DFT results

* orthorhombic La2AuSi [Amm2]: r2SCAN volume of the conventional unit cell (Z = 2) 218.6 Å³, volume per atom 27.33 Å³
* CaGe2O5 [Pbam]: r2SCAN conventional cell volume (32 atoms) 347.2 Å³
* orthorhombic C6H11AuCl2S3 [P2_12_12_1]: rVV10 unit-cell volume 1118 Å³, number of atoms in the cell 92, volume per atom 12.15 Å³
* cubic MgTi4O8 [F-43m]: r2SCAN unit cell volume 597.0 Å³, number of formula units Z 4, volume per atom 11.48 Å³
* monoclinic SnGe6S3Te4 [Cm]: PET-MAD-S 1.6 (machine-learned potential) (remark: doubtful: it relaxed to a cell whose proportions differ from the given one's by over 8%) cell volume V (Z = 2) 764.8 Å³
* monoclinic Mo3Si4Ge2 [C2]: PET-OMAD-S (machine-learned potential) cell volume 247.4 Å³, number of formula units Z 2
* orthorhombic In4GaB2P7 [Imm2]: PET-MAD-S 1.6+D3(BJ) (machine-learned potential) cell volume V 558.6 Å³, number of atoms in the cell 28, volume per atom 19.95 Å³
* GdCuOSe [P4/nmm]: SevenNet-0 (machine-learned potential) cell volume V 135.9 Å³, number of atoms in the cell 8
* K2Mg2SbBi [I-4m2]: PBEsol cell volume V (48 atoms) 1542 Å³
* orthorhombic Ca2Au3Ga5 [Ibam]: r2SCAN unit cell volume (Z = 4) 799.6 Å³, volume per atom 19.99 Å³
* hexagonal MoAlB4 [P6/mmm]: HSE06 unit cell volume (6 atoms) 51.21 Å³
* Cr8AlIn [P-1]: r2SCAN-L (remark: not the ground state; doubtful) unit cell volume 124.1 Å³, number of formula units Z 1
* tetragonal MgZrBi [P4/nmm]: r2SCAN+rVV10 unit cell volume (Z = 2) 142.0 Å³
* monoclinic MnZr3N5 [P2_1/m]: r2SCAN cell volume V (18 atoms) 211.0 Å³
* orthorhombic PrTiN2 [Pmmn]: r2SCAN unit cell volume (8 atoms) 109.5 Å³
* tetragonal HfSnS4 [P-4m2]: PBE unit-cell volume (Z = 1) 131.6 Å³
* LiGaO2 [I-42d]: HSE06 unit-cell volume (16 atoms) 172.3 Å³, volume per atom 10.77 Å³
* tetragonal Zn11Pb [I4_1/amd]: r2SCAN volume of the unit cell 766.6 Å³, number of formula units Z 4
* orthorhombic SnSi [Pmma]: PBE volume of the unit cell 110.5 Å³, number of formula units Z 2
* triclinic Ba12Sr4Ca7Mo8O45(BO3) [P1]: HSE06 volume of the conventional unit cell (80 atoms) 1162 Å³
* Ti2GaN [P63/mmc]: r2SCAN+rVV10 unit-cell volume 102.4 Å³, number of atoms in the cell 8, volume per atom 12.80 Å³
* TaVGe [P-62m]: r2SCAN+rVV10 cell volume 137.1 Å³, number of atoms in the cell 9
* TiNbRu2 [P4/mmm]: PET-OMat-S (machine-learned potential) unit-cell volume (4 atoms) 61.27 Å³
* orthorhombic CrGe (chromium monogermanide) [Amm2]: r2SCAN unit-cell volume 194.4 Å³, number of atoms in the cell 12, volume per atom 16.20 Å³
* rhombohedral Sb6WO12 [R-3]: r2SCAN unit cell volume (hexagonal axes) 926.6 Å³, number of formula units Z 3
* rhombohedral SnGeTe2 [R3m]: RPBE conventional cell volume (hexagonal axes) 393.0 Å³, number of formula units Z 3, volume per atom 32.75 Å³
* beta-Fe2PO5 [I4_1/amd]: PET-OMat-S (machine-learned potential) cell volume V 367.3 Å³, number of atoms in the cell 32
* Cr3Si-type trimolybdenum silicide: r2SCAN unit cell volume (8 atoms) 116.6 Å³
* monoclinic Ba2BiNbO6 [C2/m]: r2SCAN+rVV10 unit cell volume 312.2 Å³, number of formula units Z 2
* cubic Ba3Rh4Ge4 [I-43m]: PBEsol conventional cell volume 473.7 Å³, number of formula units Z 2
* trigonal TmPtOS2Cl [P-3m1]: vdW-DF-cx cell volume V (Z = 2) 222.4 Å³, volume per atom 18.53 Å³
* rhombohedral Ca3Mg2Au2Te2 [R-3m]: r2SCAN+rVV10 unit-cell volume (hexagonal axes) 746.3 Å³, number of atoms in the cell 27